DFT results

Calculations on ReUB3 [#194] with r2SCAN meta-GGA yield a mean Bader basin volume (U) of 16.2 Å³, a mean Bader basin volume (Re) of 14.4 Å³ and a mean Bader basin volume (B) of 8.7 Å³.
With r²SCAN+rVV10, we obtain for ScYLaTe3 [#11] a mean Bader basin volume (La) of 24.5 Å³, a mean Bader basin volume (Y) of 17.4 Å³, a mean Bader basin volume (Sc) of 16.2 Å³ and a mean Bader basin volume (Te) of 41.7 Å³.
Calculations on ScCa4Te5 [#139] with r²SCAN+rVV10 yield a mean Bader basin volume (Ca) of 14.4 Å³, a mean Bader basin volume (Sc) of 14.0 Å³ and a mean Bader basin volume (Te) of 46.4 Å³.
Calculations on RuBaAsF [#129] with r2SCAN meta-GGA yield a mean Bader basin volume (Ba) of 24.5 Å³, a mean Bader basin volume (Ru) of 18.9 Å³, a mean Bader basin volume (As) of 23.9 Å³ and a mean Bader basin volume (F) of 14.9 Å³.
With r²SCAN+U, we obtain for Mo6TlO17 [#164] a mean Bader basin volume (Tl) of 27.6 Å³, a mean Bader basin volume (Mo) of 10.1 Å³ and a mean Bader basin volume (O) of 16.0 Å³.
With r2SCAN meta-GGA, we obtain for ZrPd5P [P4/mmm] a mean Bader basin volume (Zr) of 12.5 Å³, a mean Bader basin volume (Pd) of 16.8 Å³ and a mean Bader basin volume (P) of 13.2 Å³.
With r2SCAN meta-GGA, we obtain for In2Pt9Sb [#123] a mean Bader basin volume (Pt) of 17.2 Å³, a mean Bader basin volume (In) of 12.8 Å³ and a mean Bader basin volume (Sb) of 14.8 Å³.
With r2SCAN meta-GGA, we obtain for Dy5Pd2In4 [Pbam] a mean Bader basin volume (Dy) of 18.5 Å³, a mean Bader basin volume (Pd) of 25.0 Å³ and a mean Bader basin volume (In) of 30.6 Å³.
Calculations on Co7Mn2Sc3 [#166] with r2SCAN meta-GGA yield a mean Bader basin volume (Sc) of 10.9 Å³, a mean Bader basin volume (Mn) of 13.5 Å³ and a mean Bader basin volume (Co) of 15.1 Å³.
Calculations on Al5CoNb [#123] with r2SCAN meta-GGA yield a mean Bader basin volume (Nb) of 19.3 Å³, a mean Bader basin volume (Co) of 29.2 Å³ and a mean Bader basin volume (Al) of 11.6 Å³.
With r2SCAN meta-GGA, we obtain for AuPdBa5 [#15] a mean Bader basin volume (Ba) of 50.0 Å³, a mean Bader basin volume (Pd) of 47.1 Å³ and a mean Bader basin volume (Au) of 57.3 Å³.
Calculations on MoPt6Al [P4/mmm] with r2SCAN meta-GGA yield a mean Bader basin volume (Mo) of 12.2 Å³, a mean Bader basin volume (Pt) of 17.1 Å³ and a mean Bader basin volume (Al) of 5.6 Å³.
Calculations on Ba4TeI4 [#12] with r²SCAN+rVV10 yield a mean Bader basin volume (Ba) of 31.0 Å³, a mean Bader basin volume (Te) of 54.4 Å³ and a mean Bader basin volume (I) of 55.5 Å³.
With r2SCAN meta-GGA, we obtain for Ir3Ni2Fe [#12] a mean Bader basin volume (Fe) of 9.8 Å³, a mean Bader basin volume (Ni) of 10.4 Å³ and a mean Bader basin volume (Ir) of 15.5 Å³.